{"formula": "Na2CuAlSb2", "sg": "Ibam", "xc": "r2SCAN+rVV10", "magnetic moment per atom [μB per atom]": 0.00}